Computed values

1. C9H21P (P-1): r2SCAN + SOC valence-band spin splitting 0.00 meV, linear-in-k valence-band spin-splitting parameter 0.00 eV Å, conduction band spin-splitting energy 0.00 meV, coefficient α of the linear-in-k spin splitting in the conduction band 0.00 eV Å